Simulation summary

Ba4TeSe3 (R-3m) by DFT-PBEsol -> cell volume V (hexagonal axes) 880.2 Å³, number of formula units Z 3